Simulation summary

* NiRh3 (space group R-3m): DFT-LDA (remark: another spin order may be lower) total magnetic moment 0.57 μB per formula unit